compound & space group & theory & mean energy for a set of vacant lattice sites [eV] \\
\hline
B2 FeCo & Pm-3m & r²SCAN & 1.99 \\
NaCo2Al9 & P6/mmm & r²SCAN & 1.95 \\
intermetallic Ag$_2$In$_3$ & P$\bar{3}$m1 & r²SCAN & 0.03 \\
Ti$_3$Si$_2$ (titanium silicide) & P4/mbm & r²SCAN & 2.65 \\
intermetallic LuPt & Pnma & r²SCAN & 1.93 \\